crystal  space group  case  functional  remark  result
La2YbPdPt2Sn3  Amm2  -  DFT (r2SCAN)  -  electronic density of states at the Fermi level N(EF) 0.69 per eV per atom
Pt6InGe  P4/mmm  -  DFT (r2SCAN)  -  formation energy per atom -0.35 eV/atom
GeSiTe3  P21/c  -  r2SCAN+rVV10  -  density ρ 4.98 g/cm^3; ΔE vs. competing phases 60 meV atom⁻¹; E_coh 3.28 eV/atom
Na5InF8  C2/m  -  DFT-PBEsol  doubtful: it relaxed to a cell whose proportions differ from the given one's by over 8%  hole eff. mass (directional harmonic avg.) 7.571 mₑ
ordered Ba0.875Sr0.125TiO3  I4mm  p-type carriers  HSE06 + spin-orbit coupling  -  highest power factor normalised by the relaxation time at 300 K 13 ×10¹⁰ W/(m K² s); highest power factor normalised by the relaxation time at 600 K 26 ×10¹⁰ W/(m K² s); highest power factor normalised by the relaxation time at 900 K 36 ×10¹⁰ W/(m K² s)
CaPdTe  P63/mmc  holes  r2SCAN + spin-orbit coupling  The undoped crystal's own electrons and holes change the coefficient by 10 μV/K or more up to 10¹⁸ per cm³ at 300 K, up to 10¹⁹ at 600 K and up to 10²⁰ at 900 K, and the second set's often at heavier doping and lower temperature too. Those values hang on the gap, and on giving electrons and holes the same relaxation time. r2SCAN usually makes a gap too narrow. HSE06 gives these bands a gap of 0.14 eV  highest power factor normalised by the relaxation time at 300 K 3.6 ×10¹⁰ W/(m K² s); highest power factor normalised by the relaxation time at 600 K 12 ×10¹⁰ W/(m K² s); highest power factor normalised by the relaxation time at 900 K 22 ×10¹⁰ W/(m K² s)
Pd6GeBi2  Immm  -  DFT (r2SCAN)  -  R at λ = 450 nm 52 %; R at λ = 550 nm 57 %; R at λ = 633 nm 61 %; R at λ = 650 nm 62 %
K2HfSnTe4  P2/m  -  r2SCAN+rVV10  -  electron occupation of the 5s subshell per tellurium atom 1.8; mean energy of the filled tellurium 5s states measured from the valence band edge -11.39 eV; electron occupation of the 5p subshell per tellurium atom 4.7; mean energy of the filled tellurium 5p states measured from the valence band edge -2.87 eV